Simulation summary

We ran revTPSS on alpha-Sm and found that its unit cell volume (hexagonal axes, 9 atoms) is 292.2 Å³.

We ran r²SCAN on GaZn2Sc in P4/mmm, No. 123 and found that its unit cell volume (Z = 1) is 65.73 Å³.

When Ti8Pb8O23 in Pm, No. 6 is calculated with r²SCAN+U, the unit cell volume is 520.3 Å³ and the number of atoms in the cell is 39.

When hashemite (CrBaO4) is calculated with r²SCAN, the unit cell volume is 369.6 Å³ and the number of atoms in the cell is 24.

We ran r²SCAN on AlB2-type CaGa2 in P6/mmm and found that its unit cell volume is 68.46 Å³ and its number of atoms in the cell is 3.

When Si2CP4 in Aea2, No. 41 is calculated with HSE, the unit cell volume (Z = 4) is 582.0 Å³ and the volume per atom is 20.79 Å³.

When SnZnN2 in P-4m2, No. 115 is calculated with r²SCAN, the unit cell volume is 53.88 Å³ and the number of atoms in the cell is 4.

When Ca4N2HBr in R-3m, No. 166 is calculated with GGA-PBEsol, the unit cell volume (hexagonal axes, Z = 3) is 425.3 Å³ and the volume per atom is 17.72 Å³.

When K2SiF6 in P-3m1 is calculated with r²SCAN, the unit cell volume (Z = 1) is 119.5 Å³ and the volume per atom is 13.28 Å³.

When Ca3AgO in Pm-3m is calculated with r²SCAN, the unit cell volume is 111.2 Å³ and the number of formula units Z is 1.

We ran DFT-LDA on Mg2PI in P3m1, No. 156 and found that its unit cell volume is 116.0 Å³, its number of atoms in the cell is 4 and its volume per atom is 28.99 Å³.

When HfTaV2Ge2 in P4mm is calculated with vdW-DF-cx, the unit cell volume is 92.52 Å³ and the number of formula units Z is 1.

When Sn2MoS6 in C2/m, No. 12 is calculated with rev-vdW-DF2, the unit cell volume (Z = 2) is 387.3 Å³ and the volume per atom is 21.52 Å³.

When Au3BaRb2Sb3 in P6_3/mcm, No. 193 is calculated with r²SCAN+rVV10, the unit cell volume (18 atoms) is 580.0 Å³.

When La5Ca3Sr6 in Pm, No. 6 is calculated with GGA-PBEsol, the unit cell volume (14 atoms) is 588.5 Å³.

When TaAlYb2O6 in P2_1/c, No. 14 is calculated with r²SCAN, the unit cell volume (Z = 2) is 222.2 Å³.

We ran r²SCAN+D4 on MoO3 in P2_1, No. 4 and found that its unit cell volume is 109.2 Å³ and its number of formula units Z is 2.

When CuCoO5As in Pnnm, No. 58 is calculated with r²SCAN+U+rVV10, the unit cell volume is 412.2 Å³, the number of atoms in the cell is 32 and the volume per atom is 12.88 Å³.

We ran r²SCAN+rVV10 on Mg2SrBa2Sb4 in C2/m, No. 12 and found that its unit cell volume (Z = 2) is 607.2 Å³ and its volume per atom is 33.74 Å³.

We ran GGA-PBE on Ta2La3N6 in I4/mmm, No. 139 and found that its unit cell volume (22 atoms) is 337.0 Å³.

When Mo2Al2Cu in I4mm is calculated with SevenNet-0 (machine-learned potential) (remark: doubtful: it relaxed to a cell whose proportions differ from the given one's by over 8%), the unit cell volume (Z = 2) is 148.2 Å³.

We ran SevenNet-l3i5 (machine-learned potential) on CoCr2MnGe2 in P3m1, No. 156 (remark: not the ground state) and found that its unit cell volume is 74.59 Å³ and its number of atoms in the cell is 6.

When Mg2ScSe3F in P-6m2, No. 187 is calculated with PET-OMat-S (machine-learned potential), the unit cell volume (Z = 1) is 131.7 Å³ and the volume per atom is 18.81 Å³.

When A15 PtMo3 is calculated with DFT-LDA, the unit cell volume (Z = 2) is 120.1 Å³ and the volume per atom is 15.01 Å³.